First-principles data

We ran PBEsol with spin–orbit coupling on C$_2$Ta$_3$ in R-3m and found that its median phonon energy weighted by contribution to the resistivity at 77 K is 18 meV.

When CdZn4Te5 in P3m1 (temperature: 300, mass of: Cd, mass: 24.3) is calculated with Boltzmann equation in the hybrid HSE06, with Cd's mass set to 24.3, the κ$_C$/(κ$_P$ + κ$_C$) at T = 300 K (phonon BTE, HSE06, mass substitution on one element) is 1.70 %, the four-phonon scattering fraction for heat-carrying phonons at 300 K (BTE, HSE06, one element's mass changed) is 17.3 %, the phonon mean free path at 50% cumulative lattice thermal conductivity at 300 K (BTE, HSE06, one element's mass changed) is 263.9 nm, the a-axis lattice thermal conductivity at 300 K (BTE, HSE06, atomic mass of one element modified) is 10.09 W m-1 K-1, the b-axis lattice thermal conductivity κ$_{lat}$ at 300 K with mass substitution on one element (HSE06, phonon BTE) is 10.09 W m-1 K-1 and the lattice thermal conductivity along the c axis at 300 K (BTE, HSE06) with the atomic mass of one element altered is 7.18 W m-1 K-1.

We ran r²SCAN on Na2MgSnSe4 in I-4 (at 0.5 GPa) (remark: without LO-TO splitting) and found that its highest-frequency Γ mode without LO–TO splitting is 306 1/cm.

When AuCuIn$_2$Pt$_4$ in P4/mmm (1 + 1 superlattice) is calculated with SevenNet-l3i5 (machine-learned potential), the average volume per atom is 16.5 A^3/atom.

When Al$_3$Np in Pm-3m is calculated with optPBE-vdW, the maximum site-projected spin moment is 3.781 Bohr magnetons. Experiment gives Al3Np (Pm-3m) an ordered moment of 1.2 μB (AuCu3 type, for Np, neutron diffraction or Mössbauer).

We ran r²SCAN on Hf2Rh5As in Pbam and found that its perceptual lightness L* is 78, its a* is -1, its b* is 1 and its chroma (C*$_{ab}$) is 2.

When Ag2CrO2 in P-3m1 is calculated with r²SCAN+U, the interband ε$_2$ at 0.5 eV is 14, the interband ε$_2$ at 0.75 eV is 24, the interband ε$_2$ at 1 eV is 10, the interband ε$_2$ at 1.25 eV is 3.5, the interband ε$_2$ at 1.5 eV is 1.4 and the interband ε$_2$ at 2 eV is 1.5.

When amorphous Si55B45 oxynitride with 55% N is calculated with r²SCAN+rVV10 (remark: a learned potential made the glass), the material density is 2.384 g/cm^3, the Young's modulus of elasticity is 123.793 GPa, the average number of nearest neighbors per cation is 3.510, the average bond length d$_{avg}$ is 1.595 Å and the per-atom formation energy is -1.713 eV per atom.

We ran HSE on the Ag$_{\mathrm{Ti}}$ defect in glassy O$_{66.67}$Ti$_{33.33}$ (remark: this method missed its lab check; a learned potential made the glass) and found that its site-to-site standard deviation of the vertical transition level (0 → -1) relative to the valence band maximum is 0.27 eV, its site-to-site standard deviation of the vertical transition level (-1 → 0) relative to the valence band maximum is 0.21 eV, its site-to-site standard deviation of the vertical transition level (-1 → -2) relative to the valence band maximum is 0.30 eV, its site-to-site standard deviation of the vertical transition level (-2 → -1) relative to the valence band maximum is 0.07 eV, its site-to-site standard deviation of the vertical transition level (-2 → -3) relative to the valence band maximum is 0.13 eV and its site-to-site standard deviation of the vertical transition level (-3 → -2) relative to the valence band maximum is 0.30 eV.

When Cr$_2$S$_4$Ti in Cm is calculated with r²SCAN, the electric field gradient (EFG) V$_{zz}$ at titanium nuclei is -1.85 ×10²¹ V/m², the titanium electric field gradient (EFG) asymmetry parameter is 0.98, the Ti quadrupolar coupling constant C$_Q$ (absolute value) is 11.1 MHz and the Ti NQR frequency ν$_{NQR}$ (highest line) is 2.12 MHz.

When PdPt$_3$Ru$_2$ in P4/mmm is calculated with r²SCAN, the μ$_{0M}$ is 0.22 T and the spin polarization at the Fermi level is 24 %.

When InO$_7$Si$_2$Y in C2 is calculated with GGA-PBEsol, the average volume per atom is 12.5 A^3/atom.